Simulation summary

## Au2MnSnS4 in I-42m
PBEsol results
remark: another spin order may be lower
total magnetic moment per formula unit: 4.58 μ_B

## CaIr2In9 in P6/mmm
r2SCAN results
magnetic moment per formula unit: 0.00 μB